Computed values

| compound | symmetry | functional | result | measured |
|---|---|---|---|---|
| orthorhombic Ca<sub>2</sub>Cu<sub>3</sub>O<sub>5</sub> | Cmmm, #65 | r2SCAN+U | shear modulus 51 GPa; Young's modulus 135 GPa | - |
| monoclinic Ba<sub>3</sub>CaLa<sub>2</sub>Cu<sub>6</sub>O<sub>13</sub> | Cm, #8 | r²SCAN | shear modulus 46.2 GPa; Young's modulus 120 GPa; Poisson ratio 0.30; density 6.15 g/cm³; hydrostatic bulk modulus 97.1 GPa; universal anisotropy index 1.2 | - |
| Ti4Ag3 | I4/mmm | r²SCAN | shear modulus 45.5 GPa; Young's modulus 121 GPa; Poisson ratio 0.33; density 7.14 g/cm³; hydrostatic bulk modulus 116 GPa; universal anisotropy index 1.6 | - |
| RbK5Br6 | C2/m | r2SCAN+rVV10 | shear modulus 8.8 GPa; Young's modulus 22.7 GPa; Poisson ratio 0.28; density 2.94 g/cm³; hydrostatic bulk modulus 17.3 GPa; universal anisotropy index 2.8 | - |
| monoclinic HfTa<sub>3</sub>Ni<sub>3</sub>Al<sub>5</sub> | Cm, #8 | r²SCAN | shear modulus 113 GPa; Young's modulus 280 GPa | - |
| TiTeSe | P21/m | r2SCAN+rVV10 | shear modulus 19.6 GPa; Young's modulus 48.0 GPa; Poisson ratio 0.22; density 5.60 g/cm³; hydrostatic bulk modulus 23.5 GPa; universal anisotropy index 2.7 | TiTeSe (CdI2 type, P-3m1): density 5.79 g/cm³ (X-ray diffraction) |
| Y2MnTe4 | Fd-3m | r2SCAN+rVV10 | shear modulus 15.0 GPa; Young's modulus 40.6 GPa; Poisson ratio 0.35; density 5.19 g/cm³; hydrostatic bulk modulus 46.5 GPa; universal anisotropy index 0.38 | - |
| monoclinic ZnVP<sub>2</sub>O<sub>7</sub> | P2<sub>1</sub>/c, #14 | r2SCAN+U | shear modulus 59.9 GPa; Young's modulus 156 GPa; Poisson ratio 0.30; density 3.90 g/cm³; hydrostatic bulk modulus 129 GPa; universal anisotropy index 0.73 | - |
| cubic LiPd<sub>2</sub>Bi | Fm-3m, #225 | r2SCAN+rVV10 | shear modulus 17 GPa; Young's modulus 49 GPa | - |
| tetragonal CaAu<sub>12</sub> | I4/mmm, #139 | r²SCAN | shear modulus 19.5 GPa; Young's modulus 55.6 GPa; Poisson ratio 0.42; density 16 g/cm³; hydrostatic bulk modulus 120 GPa; universal anisotropy index 1.2 | - |
| tetragonal MgGa<sub>2</sub>GeSb<sub>4</sub> | I-4, #82 | r2SCAN+rVV10 | shear modulus 25 GPa; Young's modulus 65 GPa | - |
| monoclinic C<sub>7</sub>H<sub>14</sub>O<sub>6</sub> | C2, #5 | r2SCAN+rVV10 | shear modulus 8.8 GPa; Young's modulus 22.8 GPa; Poisson ratio 0.29; density 1.58 g/cm³; hydrostatic bulk modulus 16.0 GPa; universal anisotropy index 1.6 | - |